hexagonal Ce-Li-Zn compound CeLi2Zn3 (P6/mmm) | MS1 (remark: another spin order may be lower) | total magnetic moment 1.18 μB/formula unit